crystal & symmetry & functional & remark & result \\
\hline
Cd4SiS6 & Cc & PET-OMat-S+D3(BJ) (machine-learned potential) & - & volume of the conventional unit cell (44 atoms) 1006 Å³ \\
La$_{2}$O$_{2}$Se & I4/mmm, No. 139 & r²SCAN+rVV10 & - & volume of the unit cell (Z = 2) 203.8 Å³ \\
intermetallic Ag$_{2}$Co$_{5}$ & I4/mmm, No. 139 & MACE-MPA-0 (machine-learned potential) & - & unit cell volume (Z = 2) 182.1 Å³ \\
titanium niobium silicide (Ti$_{3}$NbSi$_{2}$) & Cmcm, No. 63 & BEEF-vdW & - & cell volume (Z = 4) 376.3 Å³; volume per atom 15.68 Å³ \\
D022 VAl3 & I4/mmm & r2SCAN & - & cell volume V 115.5 Å³; number of formula units Z 2 \\
SiGeO$_{4}$ & P1, No. 1 & MACE-MPA-0 (machine-learned potential) & - & unit cell volume 252.1 Å³; number of formula units Z 3; volume per atom 14.01 Å³ \\
Ge2STe & Pm & LDA & - & unit cell volume 93.85 Å³; number of atoms in the cell 4; volume per atom 23.46 Å³ \\
MgZn5Se2Te4 & P3m1 & PBEsol & - & volume of the conventional unit cell 321.1 Å³; number of formula units Z 1; volume per atom 26.76 Å³ \\
BaAg$_{2}$SbAs & P4/nmm, No. 129 & r²SCAN+rVV10 & - & volume of the conventional unit cell (10 atoms) 249.6 Å³ \\
NpPSe & P4/nmm, No. 129 & PET-OMat-S (machine-learned potential) & - & cell volume (6 atoms) 125.2 Å³ \\
intermetallic Sc$_{2}$InAl & P4/mmm, No. 123 & r2SCAN & - & cell volume V 83.18 Å³; number of formula units Z 1 \\
Rb2Ca2US6 & C2/m & r²SCAN+rVV10 & - & cell volume 641.7 Å³; number of formula units Z 2 \\
AgCuI2Br6 & P-1 & r²SCAN+rVV10 & - & unit cell volume 288.7 Å³; number of atoms in the cell 10 \\
nickel iridium boride (Ni$_{3}$Ir$_{2}$B$_{2}$) & C2/m, No. 12 & r2SCAN & - & cell volume (Z = 2) 142.2 Å³; volume per atom 10.16 Å³ \\
In2Ga2AsSb3 & P4mm & r2SCAN & - & unit-cell volume (8 atoms) 201.0 Å³ \\
Al & - & SevenNet-0 (machine-learned potential) & - & cell volume V (4 atoms) 65.83 Å³ \\
calcium magnesium fluoride (CaMgF$_{4}$) & P2$_{1}$/c, No. 14 & r2SCAN & - & volume of the unit cell 295.9 Å³; number of formula units Z 4; volume per atom 12.33 Å³ \\
intermetallic Y$_{6}$Ir$_{5}$ & Immm, No. 71 & r2SCAN & - & cell volume V 473.7 Å³; number of atoms in the cell 22 \\
iron niobium selenide (FeNb$_{3}$Se$_{6}$) & P6$_{3}$22, No. 182 & r2SCAN & - & unit cell volume 407.6 Å³; number of atoms in the cell 20 \\
ordered Ge$_{0.25}$Si$_{0.75}$ & Cmme, No. 67 & PBEsol & - & volume of the unit cell 349.7 Å³; number of atoms in the cell 16 \\
neodymium yttrium scandium oxide (NdYSc$_{2}$O$_{6}$) & Pmn2$_{1}$, No. 31 & r2SCAN & - & volume of the unit cell 252.4 Å³; number of atoms in the cell 20; volume per atom 12.62 Å³ \\
NaCl-type HfC & - & PBEsol & doubtful & volume of the conventional unit cell 97.66 Å³; number of formula units Z 4 \\
intermetallic Ni$_{2}$NbSn & Fm$\bar{3}$m, No. 225 & optB86b-vdW & - & conventional cell volume (16 atoms) 233.4 Å³; volume per atom 14.59 Å³ \\
HfSi$_{2}$GeS$_{8}$ & Cmm2, No. 35 & HSE06 & - & volume of the conventional unit cell (24 atoms) 461.1 Å³ \\
V$_{3}$BC$_{2}$ & Pmma, No. 51 & r2SCAN & - & unit-cell volume (Z = 16) 879.4 Å³ \\
manganese iron gallium oxide (MnFeGa$_{4}$O$_{8}$) & F$\bar{4}$3m, No. 216 & PBEsol & not the ground state & unit-cell volume (56 atoms) 595.7 Å³ \\
Ca$_{2}$CuAuZn$_{4}$Sn$_{2}$ & Amm2, No. 38 & HISS+SOC & - & unit cell volume (20 atoms) 420.5 Å³ \\
NaCuHgSnS4 & I-4 & AM05 & - & conventional cell volume 380.5 Å³; number of atoms in the cell 16; volume per atom 23.78 Å³ \\
intermetallic Fe$_{3}$Ir$_{3}$Ga$_{2}$ & I$\bar{4}$2d, No. 122 & r2SCAN & - & cell volume V 423.7 Å³; number of atoms in the cell 32 \\
TaMo5 & P4/mmm & MACE-MPA-0 (machine-learned potential) & - & volume of the conventional unit cell (6 atoms) 96.45 Å³; volume per atom 16.07 Å³ \\
InGaO$_{3}$ II & - & r²SCAN+rVV10 & - & conventional cell volume (Z = 2) 114.2 Å³ \\
calcium iridium rhodium nitride (Ca$_{2}$IrRhN$_{2}$) & Pmmm, No. 47 & TM & - & volume of the unit cell 95.10 Å³; number of formula units Z 1; volume per atom 15.85 Å³ \\